## W0.85Pt0.15Se2 (space group P63/mmc), random alloy
r²SCAN+rVV10 results
remark: The cell didn't keep the structure that is given, since its atoms moved up to 1.4 Å from their sites, so its values are those of a distorted form
mean lengths of the given structures bonds (W–Se): 2.54 Å
mean lengths of the given structures bonds (Pt–Se): 2.68 Å

## Zn0.25Cu0.75WO4 (space group P2/c), substitutionally disordered alloy
r2SCAN results
remark: The cell didn't keep the structure that is given, since the atoms of one kind of site moved 0.11 Å together and it was strained by 6%, so its values are those of a distorted form
mean lengths of the given structures bonds (Zn–O): 2.14 Å
mean lengths of the given structures bonds (Cu–O): 2.11 Å